Q: What does DFT-PBE give for Cu1 Fe1 in No. 123?
A: The cell volume V (Z = 1) is 24.11 Å³ and the volume per atom is 12.06 Å³.

Task: estimate the EAM (force field) result for Al2 Cu1 Ni1 in No. 160 (remark: doubtful: it relaxed to a cell whose proportions differ from the given one's by over 8%).
Answer: unit cell volume (hexagonal axes, 12 atoms) 168.7 Å³

Q: What does DFT-r2SCAN give for Bi1 F1 Ni2 Sc1 Y4 in No. 140?
A: The unit cell volume is 801.4 Å³ and the number of formula units Z is 4.

Task: estimate the PET-OMat-S (machine-learned potential) result for half-Heusler HfIrAs.
Answer: cell volume 230.9 Å³ and number of atoms in the cell 12

Task: estimate the DFT (LDA) result for CoAl in P4/mmm.
Answer: unit-cell volume 21.92 Å³, number of atoms in the cell 2 and volume per atom 10.96 Å³

Task: estimate the DFT (LDA) result for dilanthanum trisulfide in No. 164.
Answer: volume of the conventional unit cell (5 atoms) 124.5 Å³ and volume per atom 24.91 Å³

Q: What does MACE-MPA-0 (machine-learned potential) give for Hf2 N2 Nb1 Ta1 in No. 99?
A: The cell volume is 83.41 Å³, the number of formula units Z is 1 and the volume per atom is 13.90 Å³.

Task: estimate the DFT-PBE result for Ag6 Au1 Co5 in No. 156.
Answer: volume of the conventional unit cell 181.6 Å³ and number of formula units Z 1

Task: estimate the DFT-r2SCAN result for Al3 Ga1 Ir4 Rh4 Zn4 in No. 111.
Answer: cell volume 213.9 Å³ and number of atoms in the cell 16

Task: estimate the DFT-r2SCAN result for O2 Pr1 Rb1 in No. 166.
Answer: unit cell volume (hexagonal axes, 12 atoms) 231.8 Å³

Task: estimate the DFT-r2SCAN result for Ba1 Ga4 Sr1 in No. 191.
Answer: volume of the unit cell (6 atoms) 163.3 Å³ and volume per atom 27.21 Å³

Q: What does DFT-PBE give for Hf6Ni16Sn6Ge in Fm-3m?
A: The volume of the unit cell (Z = 4) is 1743 Å³ and the volume per atom is 15.03 Å³.

Q: What does HSE06+D3 give for Cs4Li3MgSbTe3 in C2/m?
A: The unit-cell volume (48 atoms) is 1563 Å³ and the volume per atom is 32.57 Å³.

Q: What does DFT-PBEsol give for Fe2 O6 Sr1 in No. 193 (remark: not the ground state)?
A: The unit cell volume (18 atoms) is 220.7 Å³.

Task: estimate the DFT-r2SCAN result for Cd3HgS4 in Cm.
Answer: volume of the conventional unit cell 410.3 Å³ and number of formula units Z 2

Task: estimate the BEEF-vdW result for Fe3 O5 Sr2 in No. 65.
Answer: unit-cell volume (20 atoms) 279.2 Å³ and volume per atom 13.96 Å³

Q: What does r²SCAN+rVV10 give for tritellurium dichloride in No. 14?
A: The unit cell volume (20 atoms) is 617.2 Å³ and the volume per atom is 30.86 Å³.

Q: What does r²SCAN+U give for Ni3Sn2V(PO4)6 in R3?
A: The cell volume (hexagonal axes) is 1297 Å³ and the number of atoms in the cell is 108.

Task: estimate the PET-MAD-S 1.6+D3(BJ) (machine-learned potential) result for I6 Li2 Te1 in No. 148.
Answer: cell volume V (hexagonal axes) 929.5 Å³ and number of atoms in the cell 27

Q: What does vdW-DF give for Ga4 La1 in No. 139?
A: The unit cell volume is 226.9 Å³, the number of formula units Z is 2 and the volume per atom is 22.69 Å³.

Task: estimate the r²SCAN+D3(BJ) result for LaH2Br in C2/m.
Answer: volume of the conventional unit cell 296.4 Å³ and number of atoms in the cell 16

Q: What does r²SCAN+U give for Ca1 Fe3 O6 in No. 148?
A: The unit cell volume (hexagonal axes, 60 atoms) is 643.8 Å³.

Q: What does PET-OMat-S (machine-learned potential) give for Hf1 N3 Nb2 in No. 164?
A: The unit cell volume (Z = 1) is 67.60 Å³ and the volume per atom is 11.27 Å³.

Q: What does r²SCANh give for hafnium titanate in No. 2?
A: The volume of the conventional unit cell (12 atoms) is 129.2 Å³.

Q: What does BEEF-vdW give for As3 Ga5 Sb2 in No. 44?
A: The unit cell volume is 532.2 Å³, the number of formula units Z is 2 and the volume per atom is 26.61 Å³.

Task: estimate the DFT-r2SCAN result for Ba2 Cu1 Ga6 Ir1 in No. 166.
Answer: cell volume (hexagonal axes, 30 atoms) 662.1 Å³ and volume per atom 22.07 Å³

Task: estimate the DFT-HSE06 result for Mg3 O8 Si2 Sn1 in No. 12.
Answer: unit-cell volume 338.5 Å³ and number of formula units Z 2

Q: What does DFT-HSE06 give for Mg2 N2 Zn1 in No. 12?
A: The volume of the conventional unit cell (Z = 4) is 238.8 Å³.

Task: estimate the PW91 result for HfZr2N3 in I4/mmm.
Answer: unit cell volume (Z = 2) 144.9 Å³ and volume per atom 12.07 Å³

Q: What does DFT-HSE06 give for Al1 Cu2 Rh1 in No. 216?
A: The cell volume V (Z = 4) is 203.6 Å³.

Q: What does SevenNet-l3i5 (machine-learned potential) give for Al4 Co3 Fe1 in No. 123?
A: The conventional cell volume (Z = 1) is 93.88 Å³.

Task: estimate the DFT-PBEsol result for potassium chloropalladite in No. 123.
Answer: unit cell volume (Z = 1) 199.9 Å³ and volume per atom 28.56 Å³